First-principles data

We ran r2SCAN+D4 on Ta6C5 (space group R-3m) and found that its bulk modulus B is 317 GPa. We ran DFT-r2SCAN on Ag2BeSiTe4 (space group I-4) and found that its bulk modulus B is 50 GPa. When Co14Al (space group P42/mnm) is calculated with DFT-r2SCAN, the bulk modulus B is 203 GPa. We ran r2SCAN+rVV10 on SrCaP2 (space group P-62m) and found that its bulk modulus B is 54 GPa.